DFT results

crystal; space group; method; result
AsBaCsS4; Pnma, orthorhombic; r2SCAN+rVV10; "ΔE_hull 0.0 meV per atom; cohesive energy 3.91 eV per atom; density 3.82 g/cm3"
Bi2CeRb3S6; C2/m, monoclinic; r2SCAN+rVV10; "ΔE_hull 0.0 meV per atom; cohesive energy 3.87 eV per atom; density 4.84 g/cm3; E_form (SOC) -1.276 eV per atom"
TlPbBr3; R3c; r2SCAN+rVV10; "ΔE_hull 60 meV per atom; cohesive energy 2.95 eV per atom; density 5.82 g/cm3; E_form (SOC) -0.881 eV per atom"
BiBr6In3; P21/c, monoclinic; r2SCAN+rVV10; "ΔE_hull 72 meV per atom; cohesive energy 2.69 eV per atom; density 5.02 g/cm3; E_form (SOC) -0.715 eV per atom"
GeRbScSe3; P21/m, monoclinic; r2SCAN+rVV10; "ΔE_hull 5 meV per atom; cohesive energy 4.22 eV per atom; density 4.32 g/cm3"
I2La2Pb; P-3m1, trigonal; r2SCAN+rVV10; "ΔE_hull 0.0 meV per atom; cohesive energy 4.27 eV per atom; density 6.05 g/cm3; E_form (SOC) -1.385 eV per atom"
Na2ICl; R-3m; r2SCAN+rVV10; "ΔE_hull 36 meV per atom; cohesive energy 3.03 eV per atom; density 3.20 g/cm3; E_form (SOC) -1.766 eV per atom"
C14H12Cl2CuN4S2; P21, monoclinic; r2SCAN+rVV10; "ΔE_hull 211 meV per atom; cohesive energy 4.91 eV per atom; density 1.90 g/cm3"
Cl8Cu2Pu; P-1, triclinic; r2SCAN+rVV10; "ΔE_hull 62 meV per atom; cohesive energy 3.40 eV per atom; density 4.01 g/cm3; E_form (SOC) -1.364 eV per atom"
MnSe8Ta4; F-43m, cubic; r²SCAN; "ΔE_hull 55 meV per atom; cohesive energy 5.16 eV per atom; density 8.11 g/cm3; E_form (SOC) -0.907 eV per atom"
CaCl6KY; P-31c, trigonal; r2SCAN+rVV10; "ΔE_hull 20 meV per atom; cohesive energy 4.37 eV per atom; density 2.31 g/cm3"
F4PuTl; P4/mmm, tetragonal; r²SCAN; "ΔE_hull 35 meV per atom; cohesive energy 4.86 eV per atom; density 8.16 g/cm3; E_form (SOC) -3.307 eV per atom"
C6H15N3O9; P21, monoclinic; r2SCAN+rVV10; "ΔE_hull 260 meV per atom; cohesive energy 4.29 eV per atom; density 1.73 g/cm3"
MgZn7O8; P3m1; r²SCAN; "ΔE_hull 12 meV per atom; cohesive energy 3.96 eV per atom; density 5.36 g/cm3"
C11H10Cu2I2N2S; P-1, triclinic; r2SCAN+rVV10; "ΔE_hull 224 meV per atom; cohesive energy 4.75 eV per atom; density 2.76 g/cm3; E_form (SOC) -0.035 eV per atom"
B2K3LuO6; Pnnm, orthorhombic; r²SCAN; "ΔE_hull 0.0 meV per atom; cohesive energy 5.72 eV per atom; density 3.97 g/cm3"